First-principles data

ordered Cs0.5K0.5TlPb in P4mm, no. 99 by DFT (LDA) (remark: doubtful) => DOS within ~0.2 eV of E_F 0.286 states/eV per atom